Computed values

r2SCAN predicts that CaZnSnF6 (space group P312) has a largest electrons' part of the Pockels coefficient of 0.17 pm/V.